crystal & symmetry & functional & remark & result \\
\hline
Ga$_2$Ti$_5$ & P2$_1$/m & PBEsol & - & cell volume (14 atoms) 220.8 Å³ \\
LaPtGe3 & I4mm & SevenNet-l3i5 (machine-learned potential) & - & unit cell volume 207.1 Å³; number of formula units Z 2 \\
Fe$_4$Y$_2$Ba$_2$O$_{11}$ & Cmmm & PBE+U & - & conventional cell volume (38 atoms) 484.9 Å³; volume per atom 12.76 Å³ \\
Cr$_2$ThB$_6$ & Immm & SevenNet-l3i5 (machine-learned potential) & - & unit cell volume (Z = 2) 170.8 Å³ \\
Br₃FU & C2/m & r2SCAN+D4 & - & unit-cell volume (Z = 4) 593.8 Å³ \\
face-centered cubic Al & - & LDA & - & unit cell volume 63.78 Å³; number of atoms in the cell 4 \\
Hg$_2$Cd$_3$Se$_5$ & R3m & Stillinger-Weber (force field) & - & cell volume V (hexagonal axes) 836.0 Å³; number of formula units Z 3 \\
V$_2$AcCs$_3$O$_8$ & P-3m1 & r²SCAN & - & conventional cell volume 291.8 Å³; number of atoms in the cell 14; volume per atom 20.84 Å³ \\
8H-ZnS & - & r²SCAN & - & unit cell volume 312.8 Å³; number of atoms in the cell 16; volume per atom 19.55 Å³ \\
Ba$_4$P$_2$O & Cmce & r²SCAN & - & cell volume 893.5 Å³; number of formula units Z 4 \\
PuAgKSeS$_2$ & P2$_1$/m & r2SCAN+rVV10 & - & cell volume (12 atoms) 311.5 Å³ \\
2H-CuAlO2 & P63/mmc & HSE06 & - & volume of the conventional unit cell (Z = 2) 79.80 Å³; volume per atom 9.975 Å³ \\
Rb$_2$AsI$_5$ & I4mm & PBEsol & - & unit cell volume 709.9 Å³; number of atoms in the cell 16; volume per atom 44.37 Å³ \\
Ti$_4$C$_3$Pb & R-3m & GFN1-xTB (tight binding) & - & volume of the unit cell (hexagonal axes) 292.4 Å³; number of formula units Z 3 \\
matlockite-type BiOI & - & r2SCAN+rVV10 & - & volume of the conventional unit cell (6 atoms) 147.2 Å³ \\
Ru$_2$MnTa & Fm-3m & r²SCAN & - & conventional cell volume (16 atoms) 236.2 Å³; volume per atom 14.76 Å³ \\
2H-LaBr$_2$ & P6$_3$/mmc & LDA & - & conventional cell volume (6 atoms) 187.8 Å³; volume per atom 31.30 Å³ \\
In3GaS4 & Cmmm & MACE-MPA-0 (machine-learned potential) & - & conventional cell volume (16 atoms) 358.4 Å³ \\
Au$_3$Ta & Pmmn & r²SCAN & - & unit-cell volume (8 atoms) 137.9 Å³ \\
WCo$_3$N$_4$ & Pmn2$_1$ & r²SCAN & - & unit cell volume (Z = 2) 184.5 Å³ \\
Ga$_2$Pb & I4/mmm & r2SCAN+SOC & doubtful: it relaxed to a cell whose proportions differ from the given one's by over 8% & unit cell volume 137.1 Å³; number of formula units Z 2 \\
CI$_4$ & Cmc2$_1$ & optB88-vdW & - & cell volume (Z = 4) 696.3 Å³ \\
ZrTi$_5$MoN$_7$ & R3m & SevenNet-l3i5 (machine-learned potential) & - & volume of the conventional unit cell (hexagonal axes, Z = 3) 425.3 Å³; volume per atom 10.13 Å³ \\
Zn$_6$Ti & R-3m & r²SCAN & - & conventional cell volume (hexagonal axes, Z = 3) 317.8 Å³ \\